Computed values

1. K2CrPu3O12 [Cm]: r2SCAN+U formation energy -2.4 eV/atom
2. BaF7Nb [P21/m, monoclinic]: r2SCAN gap slope with pressure -1.7 meV/GPa, calculated gap slope with log volume 0.07 eV, calculated least direct gap slope with log volume -0.02 eV, hydrostatic bulk modulus 43.5 GPa
3. Al15Pt6Sc2 [Cmcm, orthorhombic]: r2SCAN formation energy -1.0 eV/atom
4. Ge4NiPt3Zr4 [R3m, rhombohedral]: PBEsol lowest optical phonon at the zone centre (negative if imaginary) 55.51 cm⁻¹, mean lattice thermal conductivity at 300 K 9.367 W/(m K), lattice thermal conductivity across the c axis at 300 K 10.59 W/(m K), mean lattice thermal conductivity at 300 K with a single isotope of each element 9.591 W/(m K)